Calculated properties

At the r2SCAN level, CrGeON [Pmc2₁] shows a Neel temperature of 926 K, a mean field temperature of 2080 K, a Curie Weiss temperature of -2390 K, a magnon bandwidth of 284 meV and a fastest magnon speed of 90 km/s. At the r2SCAN level, Ni4Ir3Zn [C2/m] shows a resistivity times mean free path along worst axis of 13.5 ×10⁻¹⁶ Ω m² and a spin polarisation of current of 23 %. At the HSE12 level, the (10-11) surface of IrCo [R-3m] (9.1 Å film) (remark: doubtful: the cells may be in different spin or electronic states, so their differences needn't come from the stated change) shows a magnetic moment of 1.02 μB per atom. According to r2SCAN, SrAg₄Ga₂ [Cmmm] has a states at the Fermi level per eV per atom of its element (Sr 4d) of 0.49, a states at the Fermi level per eV per atom of its element (Ag 4d) of 0.057, a states at the Fermi level per eV per atom of its element (Ga 4s) of 0.054 and a states at the Fermi level per eV per atom of its element (Ga 4p) of 0.60. According to r2SCAN+rVV10, CH4BaN6O4 [P-1] has an energy above hull of 362 meV/atom, a cohesive energy of 4.41 eV/atom and a density of 3.02 g/cm³. According to r2SCAN, ScAuAl [P-62c] has a quadrupole coupling size (Al) of 3.93 MHz and a highest NQR line (Al) of 1.05 MHz. At the r2SCAN+rVV10 level, KPrS₂(0001) [R3̄m]/Bi₂O₂Te(112) [I4/mmm] shows a work of separation of 0.58 J/m², a shortest distance across of 2.57 Å and an interface dipole of -2.58 eV. At the r2SCAN on a learned potential's paths level, migration of the Ru vacancy in ruthenium [P6₃/mmc] (path: the easiest) shows a migration barrier of 1.79 eV. At the r2SCAN level, the (001) surface of Y2Zr8O19 [P-4m2] (ending in O over Zr, O, O and Y, from the bulk band edges) shows a surface electron affinity of 5.05 eV. According to r2SCAN+rVV10, the (0001) surface of InGeTe₃ [R3̄] (outermost layer 3 Te, subsurface Ge, from the bulk band edges) has a surface electron affinity of 4.61 eV. According to r2SCAN+rVV10, the (101) surface of SrZnBi2 [I4/mmm] has a surface energy of 0.58 J/m². At the r2SCAN level, Ca₂MgIn₂ [P4/mbm] shows a formation energy of -0.42 eV per atom. At the r2SCAN level, Th₈HfS₁₇ [C2/m] shows a formation energy of -2.24 eV per atom. According to r2SCAN+rVV10, La₃Pd₂Sb₄ [C2/m] has an electrons per atom (filled shells, Sb 5s) of 1.5, a band centre from the Fermi level (filled shells, Sb 5s) of -9.57 eV, an electrons per atom (filled shells, Sb 5p) of 3.5 and a band centre from the Fermi level (filled shells, Sb 5p) of -2.87 eV. At the HSE06 level, Ca2(O2)Cl2 [C2/m] shows a calculated least direct gap of 5.26 eV. According to r2SCAN, Pt3Si [C2/m] (at 600 K) has a cubic forces at classical thermal displacements percent of harmonic of 28, a four phonon percent of heat carrying phonons scattering of 12 and a tunnelling percent of conductivity of 18. At the r2SCAN level, MnRh4In3 [P4/mmm] shows a reflectance (450 nm) of 47 %, a reflectance (550 nm) of 51 %, a reflectance (633 nm) of 53 % and a reflectance (650 nm) of 53 %. At the r2SCAN+rVV10 level, C14H8MnN8 [C2/c] shows a formation energy of 0.07 eV per atom. According to r2SCAN, YScNi₂Ga₂ [P3̄m1] has a states at the Fermi level of 0.64 per eV per atom. According to HSE06, HfSi4C4Sn [Cm] (+3% biaxial strain in the (001) plane) has a calculated band gap of 0.00 eV. According to r2SCAN, LiP₅ [Pna2₁] has a largest Pockels coefficient of 1.51 pm/V, a largest n3r of 47.6 pm/V and a largest n3r over the permittivity along the field of 3.94 pm/V. At the r2SCAN level, cesium zirconium chloride [P3̄m1] (uniaxial strain ε = +0.5% along [11̄00]) shows an energy relative to the unstrained cell of 0.061 meV/atom and a uniaxial stress, positive in tension of 0.121 GPa. According to B3LYP, Ba2ZrS4 [I4/mmm] has a volume of 29.0 Å³ per atom. According to r2SCAN, FeCuZn₂ [P4/mmm] (remark: metallic, and in good metals electrons carry most of the heat) has a bulk over shear modulus of 2.86, a longitudinal sound speed of 4.84 km/s, a transverse sound speed of 2.37 km/s, a mean sound speed of 2.66 km/s, a Debye temperature of 341 K and a minimum lattice thermal conductivity of 0.99 W/(m K).